[r2SCAN+rVV10] PdS2O8 (C2/m): Cv(50 K) = 31 J/(mol K), Cv(100 K) = 69 J/(mol K), Cv(200 K) = 131 J/(mol K), Cv(298 K) = 173 J/(mol K), Cv(600 K) = 234 J/(mol K), Cv(1000 K) = 257 J/(mol K)
[DFT (PBEsol)] SnSrSe2 (R-3m): minimum optical phonon frequency ω_min at the Γ point (imaginary modes negative) = 58.10 cm⁻¹, isotropically averaged linear thermal expansion coefficient (TEC) at 300 K = 17.91 ppm/°C, Grüneisen parameter at 300 K = 1.884, isobaric heat capacity at 300 K = 100.56 J/(mol K), entropy S at T = 298.15 K = 178.60 J/(mol K)
[PBEsol+DMFT] VB (vanadium monoboride) (Pnma): electronic heat capacity coefficient = 1.412 mJ/(mol K²)
[r2SCAN meta-GGA] Ta4Zr (I4/m): formation energy relative to the convex hull = 96 meV/atom, atomization energy per atom = 7.41 eV per atom, total density of states (TDOS) at EF = 1.32 per eV per atom, γ_band = 15.50 mJ/(mol K²), density ρ = 14.26 g/cm3, formation enthalpy with spin-orbit coupling = 0.088 eV per atom
[r2SCAN meta-GGA] Ru3Ta (P-6m2): Cv(50 K) = 26.0 J/(mol K), Cv(100 K) = 63.6 J/(mol K), Cv(200 K) = 88.0 J/(mol K), Cv(298 K) = 94.4 J/(mol K), Cv(600 K) = 98.4 J/(mol K), Cv(1000 K) = 99.2 J/(mol K)
[a learned potential, quasi-harmonic to first order, at constant pressure, on a structure that the potential relaxed and DFT didn't] La3Cu3As4 (I-43d): molar heat capacity Cp at 300 K using a machine-learning force field = 244 J/(mol K)
[r2SCAN meta-GGA] Ga4IrSr (Pmma): formation energy relative to the convex hull = 37 meV/atom, atomization energy per atom = 3.91 eV per atom, total density of states (TDOS) at EF = 0.26 per eV per atom, γ_band = 3.66 mJ/(mol K²), density ρ = 7.93 g/cm3, formation enthalpy with spin-orbit coupling = -0.529 eV per atom
[r2SCAN meta-GGA] Pt4Co (R-3m): formation energy relative to the convex hull = 54 meV/atom, atomization energy per atom = 5.55 eV per atom, total density of states (TDOS) at EF = 1.14 per eV per atom, γ_band = 13.50 mJ/(mol K²), density ρ = 19.09 g/cm3, formation enthalpy with spin-orbit coupling = -0.047 eV per atom
[r2SCAN meta-GGA] Zn2Pd6B (Fm-3m): formation energy relative to the convex hull = 2 meV/atom, atomization energy per atom = 4.16 eV per atom, total density of states (TDOS) at EF = 0.26 per eV per atom, γ_band = 5.58 mJ/(mol K²), density ρ = 10.25 g/cm3
[r2SCAN meta-GGA] Cu2GaF6 (Pnnm): S_vib at 50 K = 23.4 J/(mol K), S_vib at 100 K = 73.8 J/(mol K), S_vib at 200 K = 168.3 J/(mol K), S_vib at 298 K = 241.2 J/(mol K), S_vib at 600 K = 386.1 J/(mol K), S_vib at 1000 K = 497.7 J/(mol K)
[r2SCAN meta-GGA] Sr2NiAu3Sn4 (P-4m2): formation energy relative to the convex hull = 63 meV/atom, atomization energy per atom = 3.67 eV per atom, total density of states (TDOS) at EF = 0.49 per eV per atom, γ_band = 11.5 mJ/(mol K²), density ρ = 8.93 g/cm3, formation enthalpy with spin-orbit coupling = -0.527 eV per atom
[r2SCAN meta-GGA] Ga2Pd8Ni (C2/m): formation energy relative to the convex hull = 48 meV/atom, atomization energy per atom = 4.25 eV per atom, total density of states (TDOS) at EF = 0.55 per eV per atom, γ_band = 14.3 mJ/(mol K²), density ρ = 10.93 g/cm3
[r2SCAN meta-GGA] LaPd8 (I4/mmm): formation energy relative to the convex hull = 49 meV/atom, atomization energy per atom = 4.43 eV per atom, total density of states (TDOS) at EF = 0.96 per eV per atom, γ_band = 20.43 mJ/(mol K²), density ρ = 11.06 g/cm3
[PBEsol+SOC] rock salt tantalum carbide: superconducting pairing gap = 1.2 meV, relative width of the superconducting gap distribution = 25 %, superconducting London penetration depth = 32 nm, coherence length = 91 nm, phonon-enhanced Sommerfeld coefficient = 2.6 mJ/(K² mol of formula units), density of states at the Fermi level for both spins = 0.31 per eV per atom [experiment: Sommerfeld coefficient 3.2 mJ/(mol K²) (nearly stoichiometric composition)]
[r2SCAN meta-GGA] Hf6FeRh5 (Cmmm): formation energy relative to the convex hull = 52 meV/atom, atomization energy per atom = 6.61 eV per atom, total density of states (TDOS) at EF = 0.69 per eV per atom, γ_band = 19.6 mJ/(mol K²), density ρ = 13.33 g/cm3, formation enthalpy with spin-orbit coupling = -0.778 eV per atom
[r2SCAN meta-GGA] Sn5InMg4 (P4/mmm): formation energy relative to the convex hull = 119 meV/atom, atomization energy per atom = 2.59 eV per atom, total density of states (TDOS) at EF = 0.44 per eV per atom, γ_band = 10.4 mJ/(mol K²), density ρ = 5.50 g/cm3, formation enthalpy with spin-orbit coupling = -0.034 eV per atom